Simulation summary

PBE run on WTiO5 (I4mm) finished: volume of the conventional unit cell = 247.4 Å³, number of formula units Z = 2
PBE run on Hf2PtCu (P4/mmm) finished: volume of the conventional unit cell (4 atoms) = 71.10 Å³
PBEsol run on V2InGe (P4/mmm) finished: volume of the conventional unit cell = 62.66 Å³, number of formula units Z = 1
PET-OMat-S (machine-learned potential) run on GaAlP2 (Pmc21) finished: volume of the conventional unit cell = 167.1 Å³, number of formula units Z = 2, volume per atom = 20.89 Å³
PBE run on Al6TaTi (P4/mmm) finished: volume of the conventional unit cell (Z = 1) = 127.8 Å³
r2SCAN run on BiIr2Zr2Sb (Pm) finished: volume of the conventional unit cell (Z = 4) = 521.0 Å³
r2SCAN run on scandium monoarsenide (Cmcm) finished: volume of the conventional unit cell = 334.6 Å³, number of atoms in the cell = 16
PET-OMAD-S (machine-learned potential) run on WC2 (R-3m) finished: volume of the conventional unit cell (hexagonal axes) = 76.70 Å³, number of atoms in the cell = 9
PET-MAD-S 1.6 (machine-learned potential) run on GaLaAsF (P4/nmm) finished: volume of the conventional unit cell (8 atoms) = 164.0 Å³, volume per atom = 20.50 Å³
SevenNet-l3i5 (machine-learned potential) run on In4Sb3As (P3m1) finished: volume of the conventional unit cell = 278.0 Å³, number of formula units Z = 1
PET-OMat-S (machine-learned potential) run on tricobalt boride (Pnma) finished: volume of the conventional unit cell (Z = 4) = 149.7 Å³
HSE06 run on CdLi2SiS4 (I-4) finished: volume of the conventional unit cell (16 atoms) = 333.8 Å³